First-principles data

YbPd2Ge2 in I4/mmm / r2SCAN / unscreened Drude ħω_p: 4.60 eV / lowest principal unscreened plasma frequency: 4.54 eV / position of the lowest plasmon resonance: 14.84 eV / plasmonic figure of merit −ε′/ε″ at 633 nm: 0.65 / opaque-surface solar absorptance α_sol: 38 % / visible light transmittance of a 10 nm film: 47 %
Ca2PdGe3 in Fmmm / r2SCAN / unscreened Drude ħω_p: 3.30 eV / lowest principal unscreened plasma frequency: 2.50 eV / position of the lowest plasmon resonance: 13.88 eV / opaque-surface solar absorptance α_sol: 55 % / visible light transmittance of a 10 nm film: 27 % / width of the energy range where the principal components of Re ε differ in sign: 0.00 eV
ZrPd7 in Fm-3m / r2SCAN / unscreened Drude ħω_p: 4.59 eV / position of the lowest plasmon resonance: 8.49 eV / plasmonic figure of merit −ε′/ε″ at 633 nm: 0.14 / opaque-surface solar absorptance α_sol: 36 % / visible light transmittance of a 10 nm film: 21 % / mean interband ε″ (800–2500 nm): 48